Computed values

| crystal | space group | case | method | result |
|---|---|---|---|---|
| indium monoxide (InO) | #139 | neutral vacancy on the indium sublattice (V_In), μ_In at the In-rich limit | r2SCAN | formation energy 5.35 eV |
| TaCoSr2O6 | #225 | vacancy on the tantalum sublattice (V_Ta), growth conditions most conducive to defect formation | r²SCAN with HSE06 band edges | E_f(q = -5, EF = E_VBM) 15.22 eV |
| Ru5NbSc2B2 | #127 | - | r2SCAN | small-sphere absorption in water over the 400–700 nm range 7.9 μm²/μm³; small-sphere absorption in water over the 700–1350 nm range 6.2 μm²/μm³ |
| Al3Mn4Hf2 | #164 | ↑↓↑↓ spin stacking of (11-20) planes | MS-B86bl | density of states within about 0.4 eV of the Fermi energy 0.687 states/eV per atom; maximum local spin moment 1.816 μ_B |